Formula	Space group	Functional	Result
InNb$_2$Sn	P2/m	DFT (r2SCAN)	cell volume V (80 atoms) 1723 Å³
Ca4Ti4O11	P1	DFT (r2SCAN)	cell volume V 225.5 Å³; number of atoms in the cell 19
Ti2N2O	Cc	DFT (PBEsol)	cell volume V 205.8 Å³; number of formula units Z 4
B2 CoGa	-	DFT (PBEsol)	cell volume V 23.26 Å³; number of atoms in the cell 2; volume per atom 11.63 Å³
Sr2CrRuO6	Fm-3m	DFT (r2SCAN)	cell volume V 468.8 Å³; number of atoms in the cell 40
CsCu$_3$S$_2$	P-3m1	DFT (PBE)	cell volume V 171.8 Å³; number of formula units Z 1
RuTiW$_2$	Immm	DFT (r2SCAN)	cell volume V (8 atoms) 122.0 Å³; volume per atom 15.25 Å³
CMnZr	I-4m2	DFT (PBEsol)	cell volume V (Z = 4) 158.1 Å³; volume per atom 13.17 Å³
B$_{15}$Mo$_4$Ti	R3m	DFT (PBE)	cell volume V (hexagonal axes, Z = 3) 503.4 Å³
Au$_2$NiPd$_4$Pt	I4/mmm	PET-OMat-S (machine-learned potential)	cell volume V (16 atoms) 247.5 Å³; volume per atom 15.47 Å³
K$_8$PoSb$_2$	Immm	r²SCAN+rVV10	cell volume V 876.5 Å³; number of formula units Z 2
D024 Pd$_3$Ti	P6$_3$/mmc	DFT (r2SCAN)	cell volume V (16 atoms) 236.2 Å³
Al$_2$Ga$_2$Lu$_3$N$_7$	R3m	DFT (r2SCAN)	cell volume V (hexagonal axes) 452.0 Å³; number of formula units Z 3; volume per atom 10.76 Å³
Sr3TeS2	P63/mmc	DFT (r2SCAN)	cell volume V (Z = 2) 369.5 Å³
zinc blende GeSi	-	AM05	cell volume V 172.1 Å³; number of formula units Z 4
Hf3Ta2Ge3C	P63/mcm	DFT (r2SCAN)	cell volume V (Z = 2) 288.5 Å³
InSe$_3$Y	R3m	rev-vdW-DF2	cell volume V (hexagonal axes, Z = 3) 431.1 Å³
Ca$_2$MoO$_4$	Pbca	r²SCAN+U	cell volume V 369.6 Å³; number of formula units Z 4; volume per atom 13.20 Å³
CuIrZn$_4$	P4/mmm	DFT (PBEsol)	cell volume V (Z = 1) 95.55 Å³
AuGaTe$_2$	I-42d	DFT (PBEsol)	cell volume V (16 atoms) 472.2 Å³
CoFe2Cu2	P2/m	EAM (force field)	cell volume V (10 atoms) 117.6 Å³
Al$_3$Ge$_2$O$_{14}$SbSr$_3$	P321	DFT (r2SCAN)	cell volume V (Z = 1) 302.2 Å³
O$_4$RhTa	P-42$_1$m	DFT (r2SCAN)	cell volume V 269.0 Å³; number of formula units Z 4
AuCl$_2$Li	R-3m	r²SCAN+D3(BJ)	cell volume V (hexagonal axes, Z = 3) 223.8 Å³